Computed values

BaTi3Nb4O17 (space group Cmcm), interstitial Ag by r2SCAN meta-GGA (remark: may include the filling of a band) → binding energy of a single interstitial Ag atom -1.95 eV